## La2CrSbO7 (Imma, orthorhombic), temperature: 300 K
r2SCAN+U results
single-grain lattice thermal conductivity κl (a axis, 100 nm grain): 2.9 W m-1 K-1
lattice contribution to the thermal conductivity along b within one grain of size 100 nm: 3.3 W m-1 K-1
grain-interior phonon thermal conductivity parallel to c at 100 nm grain size: 2.8 W m-1 K-1

## Y2Te2S (Ibam, orthorhombic), temperature: 600 K
r2SCAN+rVV10 results
single-grain lattice thermal conductivity κl (a axis, 100 nm grain): 0.76 W m-1 K-1
lattice contribution to the thermal conductivity along b within one grain of size 100 nm: 0.92 W m-1 K-1
grain-interior phonon thermal conductivity parallel to c at 100 nm grain size: 0.85 W m-1 K-1

## Zn2MnTeO6 (C2/c, monoclinic), temperature: 600 K
r2SCAN+U results
single-grain lattice thermal conductivity κl (a axis, 100 nm grain): 2.2 W m-1 K-1
lattice contribution to the thermal conductivity along b within one grain of size 100 nm: 3.1 W m-1 K-1
grain-interior phonon thermal conductivity parallel to c at 100 nm grain size: 3.6 W m-1 K-1

## Al(TeO3)F (P2_1/c, monoclinic), temperature: 300 K
DFT-r2SCAN results
single-grain lattice thermal conductivity κl (a axis, 100 nm grain): 5.4 W m-1 K-1
lattice contribution to the thermal conductivity along b within one grain of size 100 nm: 5.5 W m-1 K-1
grain-interior phonon thermal conductivity parallel to c at 100 nm grain size: 5.6 W m-1 K-1

## AgZn2AlO4 (I-42m, tetragonal), temperature: 300 K
DFT-r2SCAN results
single-grain lattice thermal conductivity κl (a axis, 100 nm grain): 3.5 W m-1 K-1
lattice contribution to the thermal conductivity along b within one grain of size 100 nm: 3.5 W m-1 K-1
grain-interior phonon thermal conductivity parallel to c at 100 nm grain size: 2.8 W m-1 K-1

## MnSn2O6 (P42/mnm), at 600 K
r2SCAN+U results
single-grain lattice thermal conductivity κl (a axis, 100 nm grain): 8.4 W m-1 K-1
lattice contribution to the thermal conductivity along b within one grain of size 100 nm: 8.4 W m-1 K-1
grain-interior phonon thermal conductivity parallel to c at 100 nm grain size: 8.2 W m-1 K-1

## BaGa2O4 (P6_3, hexagonal), temperature: 300 K
DFT-r2SCAN results
single-grain lattice thermal conductivity κl (a axis, 100 nm grain): 0.95 W m-1 K-1
lattice contribution to the thermal conductivity along b within one grain of size 100 nm: 0.95 W m-1 K-1
grain-interior phonon thermal conductivity parallel to c at 100 nm grain size: 1.3 W m-1 K-1

## Zr3WN6 (Cmc2_1, orthorhombic), temperature: 300 K
DFT-r2SCAN results
single-grain lattice thermal conductivity κl (a axis, 100 nm grain): 4.5 W m-1 K-1
lattice contribution to the thermal conductivity along b within one grain of size 100 nm: 3.2 W m-1 K-1
grain-interior phonon thermal conductivity parallel to c at 100 nm grain size: 4.9 W m-1 K-1

## YAuGeS3 (Pnma, orthorhombic), temperature: 300 K
DFT-r2SCAN results
single-grain lattice thermal conductivity κl (a axis, 100 nm grain): 0.60 W m-1 K-1
lattice contribution to the thermal conductivity along b within one grain of size 100 nm: 0.79 W m-1 K-1
grain-interior phonon thermal conductivity parallel to c at 100 nm grain size: 0.43 W m-1 K-1

## La4YN5 (I4, tetragonal), temperature: 300 K
DFT-r2SCAN results
single-grain lattice thermal conductivity κl (a axis, 100 nm grain): 3.3 W m-1 K-1
lattice contribution to the thermal conductivity along b within one grain of size 100 nm: 3.3 W m-1 K-1
grain-interior phonon thermal conductivity parallel to c at 100 nm grain size: 3.1 W m-1 K-1

## BeSnAsP (Cc, monoclinic), temperature: 600 K
DFT-r2SCAN results
single-grain lattice thermal conductivity κl (a axis, 100 nm grain): 5.1 W m-1 K-1
lattice contribution to the thermal conductivity along b within one grain of size 100 nm: 4.8 W m-1 K-1
grain-interior phonon thermal conductivity parallel to c at 100 nm grain size: 5.0 W m-1 K-1

## ScPSe4 (C2/m, monoclinic), temperature: 300 K
r2SCAN+rVV10 results
single-grain lattice thermal conductivity κl (a axis, 100 nm grain): 2.4 W m-1 K-1
lattice contribution to the thermal conductivity along b within one grain of size 100 nm: 1.3 W m-1 K-1
grain-interior phonon thermal conductivity parallel to c at 100 nm grain size: 0.49 W m-1 K-1

## Sr2CaTe3 (Immm, orthorhombic), temperature: 600 K
r2SCAN+rVV10 results
single-grain lattice thermal conductivity κl (a axis, 100 nm grain): 2.4 W m-1 K-1
lattice contribution to the thermal conductivity along b within one grain of size 100 nm: 2.7 W m-1 K-1
grain-interior phonon thermal conductivity parallel to c at 100 nm grain size: 2.2 W m-1 K-1

## Sr3AlN3 (P63/m), at 600 K
DFT-r2SCAN results
single-grain lattice thermal conductivity κl (a axis, 100 nm grain): 1.6 W m-1 K-1
lattice contribution to the thermal conductivity along b within one grain of size 100 nm: 1.6 W m-1 K-1
grain-interior phonon thermal conductivity parallel to c at 100 nm grain size: 2.4 W m-1 K-1

## Ba3SrRu2O9 (P-3m1, trigonal), temperature: 300 K
DFT-r2SCAN results
single-grain lattice thermal conductivity κl (a axis, 100 nm grain): 2.0 W m-1 K-1
lattice contribution to the thermal conductivity along b within one grain of size 100 nm: 2.0 W m-1 K-1
grain-interior phonon thermal conductivity parallel to c at 100 nm grain size: 1.5 W m-1 K-1

## FeIn2TeSe3 (P1, triclinic), temperature: 600 K
r2SCAN+rVV10 results
single-grain lattice thermal conductivity κl (a axis, 100 nm grain): 1.0 W m-1 K-1
lattice contribution to the thermal conductivity along b within one grain of size 100 nm: 1.1 W m-1 K-1
grain-interior phonon thermal conductivity parallel to c at 100 nm grain size: 1.3 W m-1 K-1

## SrCaSi (Pnma, orthorhombic), temperature: 600 K
DFT-r2SCAN results
single-grain lattice thermal conductivity κl (a axis, 100 nm grain): 0.98 W m-1 K-1
lattice contribution to the thermal conductivity along b within one grain of size 100 nm: 1.1 W m-1 K-1
grain-interior phonon thermal conductivity parallel to c at 100 nm grain size: 1.1 W m-1 K-1

## ZnNi9O10 (P-1, triclinic), temperature: 600 K
r2SCAN+U results
single-grain lattice thermal conductivity κl (a axis, 100 nm grain): 6.9 W m-1 K-1
lattice contribution to the thermal conductivity along b within one grain of size 100 nm: 6.8 W m-1 K-1
grain-interior phonon thermal conductivity parallel to c at 100 nm grain size: 6.6 W m-1 K-1

## stannite Cu2CoSnS4, temperature: 600 K
DFT-r2SCAN results
single-grain lattice thermal conductivity κl (a axis, 100 nm grain): 2.6 W m-1 K-1
lattice contribution to the thermal conductivity along b within one grain of size 100 nm: 2.6 W m-1 K-1
grain-interior phonon thermal conductivity parallel to c at 100 nm grain size: 2.3 W m-1 K-1

## Cd2Mn3O8 (C2/m, monoclinic), temperature: 300 K
r2SCAN+U results
single-grain lattice thermal conductivity κl (a axis, 100 nm grain): 4.7 W m-1 K-1
lattice contribution to the thermal conductivity along b within one grain of size 100 nm: 6.2 W m-1 K-1
grain-interior phonon thermal conductivity parallel to c at 100 nm grain size: 7.5 W m-1 K-1

## Zn3TeS2 (Cc), at 300 K
DFT-r2SCAN results
single-grain lattice thermal conductivity κl (a axis, 100 nm grain): 5.2 W m-1 K-1
lattice contribution to the thermal conductivity along b within one grain of size 100 nm: 4.4 W m-1 K-1
grain-interior phonon thermal conductivity parallel to c at 100 nm grain size: 5.0 W m-1 K-1

## Ag6CrSiO8 (I4_1/amd, tetragonal), temperature: 300 K
DFT-r2SCAN results
single-grain lattice thermal conductivity κl (a axis, 100 nm grain): 0.95 W m-1 K-1
lattice contribution to the thermal conductivity along b within one grain of size 100 nm: 0.95 W m-1 K-1
grain-interior phonon thermal conductivity parallel to c at 100 nm grain size: 1.1 W m-1 K-1

## Mg3Nb2O8 (C2/m, monoclinic), temperature: 300 K
DFT-r2SCAN results
single-grain lattice thermal conductivity κl (a axis, 100 nm grain): 6.4 W m-1 K-1
lattice contribution to the thermal conductivity along b within one grain of size 100 nm: 6.7 W m-1 K-1
grain-interior phonon thermal conductivity parallel to c at 100 nm grain size: 6.8 W m-1 K-1

## EuMg2Bi2 (P-3m1), at 300 K
r2SCAN+rVV10 results
single-grain lattice thermal conductivity κl (a axis, 100 nm grain): 4.1 W m-1 K-1
lattice contribution to the thermal conductivity along b within one grain of size 100 nm: 4.1 W m-1 K-1
grain-interior phonon thermal conductivity parallel to c at 100 nm grain size: 4.6 W m-1 K-1